[r2SCAN] tetragonal LaAgAuGa2 [P4/nmm]: formation energy from the elements = -0.56 eV per atom
[r2SCAN+rVV10] monoclinic Ba3La4Te8 [C2/m]: plasma energy = 2.56 eV, root-mean-square Fermi velocity = 5.41 ×10⁵ m/s, bulk resistivity × electron mean free path = 41.0 ×10⁻¹⁶ Ω m², minimum plasma energy ħω_p = 2.36 eV, largest principal value of ωp = 2.73 eV, electrical resistivity times electron mean free path (ρ·λ) for transport along the best axis = 36.1 ×10⁻¹⁶ Ω m²
[HSE06] triclinic ordered Hf0.875Ti0.125O2 [P-1]: calculated density = 9.48 g/cc, energy relative to competing phases = 20 meV/atom
[HSE06 + spin-orbit coupling] ZnAlAsS [R3m], electrons: 900 K Seebeck coefficient when doped to 1e+18 carriers per cubic centimeter = -450 μV K⁻¹, 900 K Seebeck coefficient when doped to 1e+19 carriers per cubic centimeter = -260 μV K⁻¹, 900 K Seebeck coefficient when doped to 1e+20 carriers per cubic centimeter = -135 μV K⁻¹
[r2SCAN] orthorhombic Ca6Ni3Pd2Rh [Immm]: density of electronic states g(E) within roughly 0.4 eV on either side of the Fermi level = 0.490 states/eV per atom, maximum zone-centre phonon frequency ω_max of the modelled cell = 233.6 cm-1, mixing enthalpy with respect to Fm-3m Ca2NiPd and Fm-3m Ca2NiRh = 2.848 meV/atom
[r2SCAN] monoclinic Mg2ZnCdTe4 [Pm]: cell volume per atom = 32.8 Å³/atom
[HSE06] trigonal K3MnRe2O9 [P-3m1]: calculated Eg (one spin channel) = 2.11 eV
[r2SCAN+rVV10 with HSE06 band edges] MgHgSn2P4 [I-4], Al on Sn's site, site 2b at 0 0 0.5, in the growth that favours it most: defect formation energy at mid-gap = 0.56 eV
[HSE06] orthorhombic LiNiPaO4 [Imma]: maximum absolute site-projected moment within Ni spheres = 1.69 μ_B
[r2SCAN] CaPtAuAl5 [Imm2]: elastic stiffness constant C44 = 48.2 GPa, elastic stiffness constant C55 = 52.0 GPa, elastic stiffness constant C66 = 55.9 GPa
[r2SCAN] Zr6CoP2 [P-62m]: principal EFG component Vzz at the Co site = 7.94 ×10²¹ V/m², EFG asymmetry (Co) = 0.00, Co quadrupolar coupling constant CQ (absolute value) = 80.7 MHz, frequency of the uppermost Co NQR line = 17.3 MHz, principal EFG component Vzz at the P site = -0.45 ×10²¹ V/m², EFG asymmetry (P) = 0.00
[r2SCAN] MgZn3Al3 [P63/m]: optical reflectivity R at 450 nm = 88 %, optical reflectivity R at 550 nm = 87 %, optical reflectivity R at 633 nm = 87 %, optical reflectivity R at 650 nm = 87 %
[r2SCAN] Ag6Au2Sb [Immm]: optical reflectivity R at 450 nm = 66 %, optical reflectivity R at 550 nm = 72 %, optical reflectivity R at 633 nm = 77 %, optical reflectivity R at 650 nm = 78 %
[r2SCAN] rhombohedral InAl2B2As5 [R3m], shear strain of +3.38% between the [11-20] and [0001] directions: strain energy = 3.035 meV/atom, σ_shear = 1.422 GPa
[r2SCAN + spin-orbit coupling] Ag3CrO4Cl [P4/nmm] (remark: The undoped crystal's own electrons and holes change the coefficient by 10 μV/K or more up to 10¹⁸ per cm³ at 900 K, and the second set's often at heavier doping and lower temperature too. Those values hang on the gap, and on giving electrons and holes the same relaxation time. r2SCAN usually makes a gap too narrow. HSE06 gives these bands a gap of 2.25 eV): S_undoped(900 K) with DOS scattering = 216 μV K⁻¹
[PET-MAD-S 1.6 (machine-learned potential)] rhombohedral ordered InTe0.5S0.5 [R3m]: lowest zone-center optical phonon frequency (negative if imaginary) = 50.95 cm-1
[r2SCAN+rVV10] monoclinic Co3PdSe8 [C2/m]: DOS at the Fermi level = 0.52 per eV per atom
[r2SCAN+D3(BJ)] rhombohedral Sr3Bi2Se4Te2 [R-3m] (remark: without LO-TO splitting): highest optical phonon frequency at Γ = 196 cm-1
[r2SCAN+rVV10] Na6PbI8 [Fm-3m]: B/G = 1.71, longitudinal sound velocity = 2.61 km/s, speed of sound (transverse waves) = 1.50 km/s, average sound velocity = 1.66 km/s, Debye temperature = 152 K, minimum lattice thermal conductivity = 0.29 W/m·K
[r2SCAN] rhombohedral LaMnNi2 [R-3m]: cell volume per atom = 16.4 Å³/atom
[r2SCAN] Sr2GdO4 [Pbam]: gadolinium 5d occupation number per atom = 1.3, centre of gravity of the occupied Gd 5d states with respect to the Fermi energy = -2.07 eV, gadolinium 4f occupation number per atom = 7.0, centre of gravity of the occupied Gd 4f states with respect to the Fermi energy = -2.50 eV, oxygen 2p occupation number per atom = 5.0, centre of gravity of the occupied O 2p states with respect to the Fermi energy = -1.57 eV
[a dielectric-dependent hybrid + spin-orbit coupling] YScO3/SrTiO3 on YAl0.25Lu0.75O3(001) (remark: this method failed a lab check: barrier for electrons): CBO (SrTiO3 − YScO3) = -2.92 eV
[LDA] rhombohedral sodium hexafluoroantimonate [R-3], cell parameters taken from NaBiF6 (remark: doubtful): harmonic average of the effective mass of holes over crystal directions = 6.931 m_e
[r2SCAN] tetragonal La2AuGa7 [P-4m2]: mean Bader effective charge QB of La = 1.50 e, mean Bader effective charge QB of Au = -1.13 e, mean Bader effective charge QB of Ga = -0.27 e